Computed values

Compound	Symmetry	Functional	Result
CuIrRuTa	Pmmm	PET-OMat-S (machine-learned potential)	volume of the unit cell 57.88 Å³; number of formula units Z 1
B3 beryllium selenide	-	DFT (LDA)	volume of the unit cell (Z = 4) 131.4 Å³
Pt3CuNi4	Pmm2	EAM (force field)	volume of the unit cell 97.30 Å³; number of atoms in the cell 8
SnCrO2	P6_3/mmc	DFT (r2SCAN)	volume of the unit cell 106.1 Å³; number of formula units Z 2
scandium trialuminide	P6_3/mmc	DFT (r2SCAN)	volume of the unit cell (Z = 2) 137.4 Å³
RuIr2TaO8	Cmm2	CHGNet 0.3.0 (machine-learned potential)	volume of the unit cell (Z = 2) 270.4 Å³; volume per atom 11.26 Å³
WS3	P-421m	DFT (PBEsol)	volume of the unit cell (16 atoms) 400.5 Å³
MgB2	Cmmm	PET-MAD-S 1.6 (machine-learned potential)	volume of the unit cell 56.26 Å³; number of atoms in the cell 6; volume per atom 9.377 Å³